Computed values

HSE06 hybrid DFT predicts that AgZn$_{2}$GaSe$_{4}$ (space group I$\bar{4}$2m) has a tensile modulus of 64.1 GPa, a shear modulus of 24 GPa and a volumetric elastic modulus of 59 GPa.